Computed values

We ran r2SCAN+D3(BJ) on Sc3GaN (P63/mmc) and found that its formation energy is -1.21 eV per atom.
When CoGa6Ni5 (Immm) is calculated with r2SCAN, the formation energy is -0.33 eV per atom.
When ScMgHfNb2Al5 (R-3m) is calculated with PBEsol, the formation energy is -0.33 eV per atom.
When Ag2C2O6Sr (P-3) is calculated with r2SCAN+rVV10, the formation energy is -1.52 eV per atom.
We ran r2SCAN on Al4Ca2IrPt (Amm2) and found that its formation energy is -0.85 eV per atom.
We ran HSE06+D3(BJ) on HfS3Se5Zr3 (P3m1) and found that its formation energy is -1.66 eV per atom.
We ran r2SCAN on Al18Fe8Si5 (R-3) and found that its formation energy is -0.15 eV per atom.
When reedmergnerite (BNaO8Si3) is calculated with BLYP, the formation energy is -2.71 eV per atom.
When C14H13N3O7 (P-1) is calculated with r2SCAN+rVV10, the formation energy is -0.26 eV per atom.
When Gd8O8Pb3 (C2/m) is calculated with r2SCAN, the formation energy is -2.83 eV per atom.
We ran r2SCAN+D3(BJ) on AlGa4InS3Te3 (Cm) and found that its formation energy is -0.61 eV per atom.
We ran HSE06 on Se2TaTe2W (P3m1) (remark: doubtful: it includes the strain energy of another functional's geometry) and found that its formation energy is -0.49 eV per atom.
We ran r2SCAN+rVV10 on CsU2S4 (P2/m) and found that its formation energy is -1.79 eV per atom.
We ran r2SCAN+rVV10 on Br2NpO2 (I4/mmm) and found that its formation energy is -2.10 eV per atom.
We ran r2SCAN on CoNiP2 (Pmc21) and found that its formation energy is -0.43 eV per atom.
We ran r2SCAN on KNbS6 (Cc) and found that its formation energy is -0.83 eV per atom.
We ran r2SCAN on LiMgO (P-3m1) and found that its formation energy is -1.80 eV per atom.
When BiCo3CuIn (P3m1) is calculated with PET-OMat-S (machine-learned potential), the formation energy is 0.33 eV per atom.
When NiNb2O6 (Pbcn) is calculated with r2SCAN+rVV10, the formation energy is -2.60 eV per atom.
When Nb2RuTaW4 (R-3m) is calculated with MACE-MPA-0 (machine-learned potential), the formation energy is 0.00 eV per atom.
When Bi4Pd3Sr2 (Fmmm) is calculated with r2SCAN+rVV10, the formation energy is -0.58 eV per atom.
When Cl6Cs2TiTl (P-1) is calculated with r2SCAN+U+rVV10, the formation energy is -1.96 eV per atom.
When ZrTaO4 (P21/c) is calculated with HSE06, the formation energy is -3.12 eV per atom.
We ran r2SCAN+U+rVV10 on erythrite (Co3(AsO4)2·8H2O) and found that its formation energy is -1.22 eV per atom.